{"compound": "MgGeN2", "space_group": "I-42d", "system": "Li on Mg's site, in equilibrium with the phases into which the crystal would decompose", "method": "r2SCAN with HSE06 band edges", "remark": "further charges may be stable", "formation energy for E_F in the middle of the band gap [eV]": 1.51}
{"compound": "baddeleyite-type titanium dioxide", "space_group": "No. 14", "system": "Li interstitial, at the defect's most favorable μ limit", "method": "r2SCAN with HSE06 band edges", "remark": "further charges may be stable", "formation energy for E_F in the middle of the band gap [eV]": 0.57}